DFT results

formula, symmetry, case, functional, result
BiO₈SbV₂, "P2, No. 3", -, r2SCAN, lowest optical-branch frequency at the BZ center (negative for an imaginary mode) 29.30 cm-1
Al₆AuLa, "P4/mmm, No. 123", -, r2SCAN, Al 3p PDOS per atom integrated over occupied states 2.2; occupied Al 3p band center relative to the Fermi level -3.77 eV
Ge₂Nb₂Zr, "P4/mbm, No. 127", -, r2SCAN, ħω_p 2.71 eV; rms electron group velocity at EF 4.37 ×10⁵ m/s; ρλ 30.4 ×10⁻¹⁶ Ω m²; lowest plasma frequency ωp 2.55 eV; maximum Drude plasma frequency 3.02 eV; best-axis ρλ 23.7 ×10⁻¹⁶ Ω m²
Cs₂Pd₃Se₆Sn, "R-3m, No. 166", "temperature: 300, bands: hse06, carriers: holes, doping: 19", "AMSET without the carriers' screening of phonons (r2SCAN's bands fitted to HSE06's, with spin-orbit coupling)", "μh (AMSET, 300 K) 12 cm2/V·s; hole mobility μh at 300 K along the second-highest-mobility axis (AMSET) 15 cm2/V·s; relative contribution of polar optical phonons to hole scattering in the pure crystal at 300 K 99 %; polar optical phonon scattering rate of holes in the pure crystal at 300 K 144.6 per ps; AMSET-calculated mobility at 300 K for a hole concentration of 10¹⁹ cm⁻³ 10 cm2/V·s; AMSET electrical conductivity at 300 K for a hole concentration of 10¹⁹ cm⁻³ 16 S/cm"
FNa₃O₉Si₃Sn, "C2/m, No. 12", -, r2SCAN, B0 73 GPa
RbH2PO4, I-42d, -, r2SCANh, calculated bandgap energy 7.10 eV
CuNi₂Zn₄, "I4/mmm, No. 139", -, r2SCAN, Re(ε) at 633 nm -4.6; ε2 at 633 nm 15
Ga₉La₃Mg₂, "C2/m, No. 12", "neutral lanthanum on the gallium site (12-fold site), 28-site supercell, all Δμ = 0 relative to the elemental phases", SevenNet-0 (machine-learned potential), formation enthalpy 0.34 eV
ordered Mg₀.₅Cd₀.₅SiAs₂, "I-4, No. 82", missing arsenic atom, DD-RSH-CAM, (-/0) thermodynamic transition level above the valence band edge 0.86 eV; (-/0) thermodynamic transition level below the conduction band edge 1.08 eV
Ag₃AlY₄, "P4/mmm, No. 123", -, r2SCAN, average volume per atom 23.8 Å³/atom
Ag₃S₄V, "Pmn2₁, No. 31", -, r2SCAN, "Ag 4d PDOS per atom integrated over occupied states 9.8; silver 4d band centre (filled states only, valence band top at zero) -3.52 eV; V 3d PDOS per atom integrated over occupied states 3.7; vanadium 3d band centre (filled states only, valence band top at zero) -2.81 eV; S 3p PDOS per atom integrated over occupied states 4.7; sulfur 3p band centre (filled states only, valence band top at zero) -3.24 eV"
FeMn₃, "Pmm2, No. 25", -, r2SCAN, B0 90 GPa